Computed values

## Cs2TiVCl6 [P-3m1]
r2SCAN+U+rVV10 results
cell volume V: 275.6 Å³
number of formula units Z: 1
volume per atom: 27.56 Å³

## Ca2LaFe3O9 [P-3m1, #164]
r2SCAN results
unit-cell volume (15 atoms): 165.2 Å³
volume per atom: 11.01 Å³

## ordered Mg0.5Zn0.5S [P-4m2, #115]
SCAN results
unit-cell volume: 83.54 Å³
number of atoms in the cell: 4
volume per atom: 20.88 Å³

## Mn2CoCuAl4 [Pmmm, #47]
PET-OMat-S (machine-learned potential) results
volume of the unit cell: 102.2 Å³
number of formula units Z: 1
volume per atom: 12.77 Å³

## ZnInAlO4 [R3m, #160]
PBE results
unit cell volume (hexagonal axes): 244.0 Å³
number of atoms in the cell: 21
volume per atom: 11.62 Å³

## Ni2Cu [P-3m1, #164]
HISS results
remark: doubtful
unit cell volume (Z = 1): 35.21 Å³
volume per atom: 11.74 Å³

## T2-MgAl2C2 [P-3m1]
r2SCAN+rVV10 results
cell volume (5 atoms): 56.75 Å³
volume per atom: 11.35 Å³

## PdGe3P2 [P1]
PBEsol results
unit cell volume: 220.7 Å³
number of formula units Z: 2

## NbMoN2 [P63/mmc, #194]
r2SCAN+SOC results
unit cell volume: 83.37 Å³
number of formula units Z: 2

## FeCuO [P4/nmm, #129]
rVV10 results
remark: not the ground state
unit-cell volume: 65.78 Å³
number of atoms in the cell: 6

## rock-salt YN [Fm-3m, #225]
PBE0 results
unit cell volume: 116.4 Å³
number of atoms in the cell: 8
volume per atom: 14.55 Å³

## KNa2BiF6 [Pmn21, #31]
r2SCAN+rVV10 results
conventional cell volume: 291.2 Å³
number of atoms in the cell: 20

## NiPtSi4 [P21212, #18]
r2SCAN results
conventional cell volume: 178.0 Å³
number of atoms in the cell: 12

## La2CoRh2Ni [C2/m, #12]
MACE-MPA-0 (machine-learned potential) results
unit cell volume: 215.1 Å³
number of atoms in the cell: 12
volume per atom: 17.92 Å³

## CdBe4Te5 [P-4m2, #115]
r2SCAN+rVV10 results
volume of the unit cell: 491.8 Å³
number of atoms in the cell: 20

## Sr2Ca4P3At3 [C2/m]
PBEsol results
cell volume V (24 atoms): 752.5 Å³

## BiSbCl6 [Pmn21, #31]
r2SCAN results
volume of the conventional unit cell: 471.8 Å³
number of formula units Z: 2
volume per atom: 29.49 Å³

## Ba2LuNbO6 [Fm-3m, #225]
CHGNet 0.3.0 (machine-learned potential) results
cell volume V: 605.9 Å³
number of formula units Z: 4

## CaCu4Cd [F-43m, #216]
mBEEF results
unit cell volume: 376.0 Å³
number of formula units Z: 4

## FeCoNi [P3m1]
EAM (force field) results
unit cell volume: 33.50 Å³
number of formula units Z: 1
volume per atom: 11.17 Å³

## VZnGa2 [P4/mmm]
HSE06 results
conventional cell volume: 58.81 Å³
number of atoms in the cell: 4
volume per atom: 14.70 Å³

## HfCoGe [Pnma, #62]
PBEsol results
unit cell volume (12 atoms): 176.2 Å³
volume per atom: 14.68 Å³

## CuPtF6 [P-1, #2]
PBE results
volume of the unit cell: 211.5 Å³
number of formula units Z: 2
volume per atom: 13.22 Å³

## LiMnUSe4 [Imma, #74]
r2SCAN+rVV10 results
unit cell volume: 683.8 Å³
number of formula units Z: 4

## Ga3PSb2 [I-4m2]
MACE-MPA-0 (machine-learned potential) results
unit-cell volume (Z = 2): 317.9 Å³
volume per atom: 26.49 Å³

## BiFeF6 [R-3, #148]
r2SCAN+U results
cell volume V (hexagonal axes, 24 atoms): 364.6 Å³

## ordered Si1.5Ge0.5As2O [P1, #1]
PBE+D3 results
conventional cell volume: 204.2 Å³
number of atoms in the cell: 10

## K6OPo2 [P-3m1, #164]
PET-MAD-S 1.6 (machine-learned potential) results
unit-cell volume: 305.6 Å³
number of formula units Z: 1
volume per atom: 33.96 Å³

## TbS2 [P21/c, #14]
r2SCAN results
cell volume: 243.7 Å³
number of formula units Z: 4

## WMoSi4 [P4/mmm, #123]
PBEsol results
cell volume V: 79.99 Å³
number of formula units Z: 1

## YZnGa [P-6m2]
BEEF-vdW results
volume of the unit cell (3 atoms): 61.42 Å³
volume per atom: 20.47 Å³

## Tc2P3 [C2/m, #12]
r2SCAN results
unit cell volume: 286.8 Å³
number of formula units Z: 4